Compound	Symmetry	Functional	r²SCAN bandgap including SOC [eV]
Sr3Ga3Ge2TaO14	P321	r2SCAN+SOC	4.27
Rb2LiYSb2	Ibam	r2SCAN+SOC	1.25